HSE06 hybrid DFT run on Ba2U(SH)S4 (Cmc21) finished: calculated least direct gap = 2.36 eV
HSE06 hybrid DFT run on triplite-type Cd2(PO4)F finished: calculated least direct gap = 4.50 eV, calculated band gap with spin-orbit coupling = 4.31 eV
HSE06 hybrid DFT run on K3Sr2OsO6 (C2/m) finished: calculated least direct gap = 2.97 eV
HSE06 hybrid DFT run on MnCrI4 (C2/m) finished: calculated least direct gap = 1.74 eV
HSE06 hybrid DFT run on K3V5O14 (P-1) finished: calculated least direct gap = 3.71 eV
HSE06 hybrid DFT run on NaBaAsF6 (P312) finished: calculated least direct gap = 5.94 eV, calculated band gap with spin-orbit coupling = 5.88 eV
HSE06 hybrid DFT run on Rb2LiFeAs2 (Ibam) finished: calculated least direct gap = 1.56 eV
HSE06 hybrid DFT run on BaBePH (P3m1) finished: calculated least direct gap = 2.77 eV, calculated band gap with spin-orbit coupling = 2.07 eV
HSE06 hybrid DFT run on SrNiZrS3 (Cmcm) finished: calculated least direct gap = 0.31 eV, calculated band gap with spin-orbit coupling = 0.31 eV, calculated least direct gap with spin-orbit coupling = 0.31 eV
r²SCAN+rVV10 run on Tl2Ba2S3 (C2/m) finished: calculated least direct gap = 1.84 eV, calculated band gap with spin-orbit coupling = 1.49 eV
HSE06 hybrid DFT run on Nd4PdO7 (P-1) (remark: 4f levels left out) finished: calculated least direct gap = 2.77 eV
r²SCAN+U run on CaMnF6 (C2/m) finished: calculated least direct gap = 3.94 eV
GW (G₀W₀@r²SCAN) run on WO3 (P-421m) finished: calculated least direct gap = 2.75 eV, quasiparticle weight at valence top = 0.73, quasiparticle weight at conduction bottom = 0.79, calculated band gap with spin-orbit coupling = 2.68 eV, calculated least direct gap with spin-orbit coupling = 2.68 eV [experiment: WO3 (P21/c): smallest direct gap 3.5 eV (direct optical gap, photoelectrochemical), band gap 2.8 eV (approximate)]
r²SCANh run on TiTa2ON4 (Pmma) finished: calculated least direct gap = 2.00 eV, calculated band gap with spin-orbit coupling = 1.99 eV, density = 8.17 g/cm³, energy above competing phases = 14 meV/atom
HSE06 hybrid DFT run on Pb10O4(BO3)3I3 (Cc) finished: calculated least direct gap = 3.37 eV, calculated band gap with spin-orbit coupling = 2.98 eV, calculated least direct gap with spin-orbit coupling = 3.09 eV
HSE06 hybrid DFT run on Ba2TeSe2 (I4/mmm) finished: calculated least direct gap = 2.35 eV, calculated band gap with spin-orbit coupling = 1.86 eV, calculated least direct gap with spin-orbit coupling = 2.15 eV